[r2SCAN meta-GGA] GaN2Y3 (#194): Fermi-level DOS projected onto Y 4d orbitals (per eV per Y atom) = 0.46, Fermi-level DOS projected onto Ga 4s orbitals (per eV per Ga atom) = 0.032, Fermi-level DOS projected onto Ga 4p orbitals (per eV per Ga atom) = 0.43, Fermi-level DOS projected onto N 2p orbitals (per eV per N atom) = 0.031
[HSE06 hybrid DFT] BiCoF6Na (#163): largest magnitude of the magnetisation integrated over one Co-centred atomic sphere = 2.66 μ_B
[r2SCAN meta-GGA] AlN (#160): conduction-band density-of-states effective mass = 1.0 mₑ, effective DOS Nc (T = 300 K) = 2.5e+19 cm^-3, gap to the next-higher conduction band = 0.65 eV, hole effective mass mh* = 1.7 mₑ, mdh* = 2.7 mₑ, effective density of states in the valence band at 300 K = 1.1e+20 cm^-3
[r2SCAN meta-GGA] Ca3In2Mg3 (#189): ρλ along the worst axis = 26.7 ×10⁻¹⁶ Ω m², transport spin polarization Pt = 16 %